First-principles data

Q: What does revPBE give for YSc<sub>2</sub>InN<sub>4</sub> (yttrium scandium indium nitride) (space group P4mm)?
A: The volume of the conventional unit cell (8 atoms) is 103.5 Å³.

Task: estimate the DFT-PBE result for MnP-type tungsten phosphide (space group Pnma).
Answer: volume of the conventional unit cell (8 atoms) 117.6 Å³

Task: estimate the DFT (r2SCAN) result for NiPd<sub>3</sub>Si<sub>4</sub> (nickel palladium silicide) (space group Pmc2<sub>1</sub>).
Answer: volume of the conventional unit cell (Z = 2) 224.5 Å³

Task: estimate the r2SCAN+rVV10 result for Ge<sub>3</sub>Te<sub>2</sub>Se (space group P-3m1).
Answer: volume of the conventional unit cell (6 atoms) 147.5 Å³

Q: What does DFT-PBE give for antimony trioxide (space group Pnn2)?
A: The volume of the conventional unit cell is 179.4 Å³ and the number of atoms in the cell is 10.

Q: What does PET-OMat-S (machine-learned potential) give for Fe2TeSe3 (space group Pm)?
A: The volume of the conventional unit cell is 106.5 Å³ and the number of atoms in the cell is 6.

Task: estimate the DFT (r2SCAN) result for YScInN<sub>3</sub> (yttrium scandium indium nitride) (space group P3m1).
Answer: volume of the conventional unit cell (6 atoms) 77.04 Å³

Task: estimate the DFT-PBEsol result for intermetallic VMnIn<sub>2</sub> (space group F-43m) (remark: doubtful).
Answer: volume of the conventional unit cell (16 atoms) 275.2 Å³

Q: What does DFT-PBEsol give for zinc oxide?
A: The volume of the conventional unit cell (4 atoms) is 47.43 Å³.

Q: What does r2SCAN+rVV10 give for Li<sub>2</sub>CuAs (lithium copper arsenide) (space group F-43m)?
A: The volume of the conventional unit cell is 206.9 Å³ and the number of atoms in the cell is 16.

Q: What does DFT (r2SCAN) give for GeSiO4 (space group P3121)?
A: The volume of the conventional unit cell is 234.7 Å³ and the number of formula units Z is 3.

Task: estimate the DFT (LDA) result for MgGeO<sub>2</sub> (space group P4/nmm).
Answer: volume of the conventional unit cell 117.9 Å³, number of formula units Z 2 and volume per atom 14.74 Å³

Q: What does DFT-PBEsol give for LaHfSbO<sub>6</sub> (space group P312)?
A: The volume of the conventional unit cell (9 atoms) is 128.6 Å³ and the volume per atom is 14.29 Å³.

Q: What does DFT (r2SCAN) give for rock-salt zirconium nitride?
A: The volume of the conventional unit cell (8 atoms) is 96.48 Å³.

Q: What does hybrid DFT (HSE06) give for barium azide (space group R-3m)?
A: The volume of the conventional unit cell (hexagonal axes, Z = 3) is 387.0 Å³.

Task: estimate the DFT (r2SCAN) result for Ta4NbC4H (space group I4/m).
Answer: volume of the conventional unit cell (Z = 2) 219.4 Å³ and volume per atom 10.97 Å³